GdTlSe2 (R-3m) by DFT-PBEsol (remark: other calculations of this phase find no net moment) => net moment 7.0 μB/formula unit
tantalum molybdenum chromium oxide TaMo2CrO6 (R3) by vdW-DF-cx (remark: doubtful; another spin order may be lower) => net moment 0.80 μB/formula unit
NaCr11O17 (R3m) by PBE+U (remark: another spin order may be lower) => net moment 33.00 μB/formula unit
TlBaLaSc2S6 (Cc) by DFT-r2SCAN => net moment 0.00 μB/formula unit
LuHfZnGa3Al10 (P4mm) by DFT-PBEsol => net moment 0.00 μB/formula unit
MnSe (P63/mmc) by MS2 (remark: not the ground state) => net moment 4.75 μB/formula unit
half-Heusler DyPtBi by HSEsol (remark: other calculations of this phase find no net moment) => net moment 4.97 μB/formula unit
calcium palladium rhodium oxide CaPd3Rh4O12 (Im-3) by DFT-r2SCAN => net moment 2.10 μB/formula unit